Computed values

## Li4UO5 (I4/m), interstitial O
DFT-HSE06 results
ε(2+/+) − Ev: 0.27 eV
Ec − ε(2+/+): 3.76 eV
ε(+/0) − Ev: 0.65 eV
Ec − ε(+/0): 3.38 eV
ε(0/2-) − Ev: 3.19 eV
Ec − ε(0/2-): 0.84 eV

## LuCoIn5 (P4/mmm)
MS1 results
formation enthalpy: -0.26 eV atom⁻¹

## lithium thallium lead chloride (LiTlPbCl4) (P21/m, #11)
r2SCAN+SOC results
energy separation of the spin-split valence bands: 0.00 meV
α (VB spin splitting): 0.00 eV Å
conduction-electron spin splitting: 0.00 meV
conduction-band spin-splitting coefficient α: 0.00 eV Å

## CaTi4N6 (C2/m)
DFT-r2SCAN results
weighted surface energy γ̄ (Wulff shape): 1.17 J/m2
area fraction of the dominant facet family in the Wulff shape: 51 %
Wulff shape flatness: 1.183
elongation of the Wulff shape: 1.04
sphericity of the equilibrium crystal shape: 0.87
energy of formation for a particle 5 nanometres in size: -1.553 eV atom⁻¹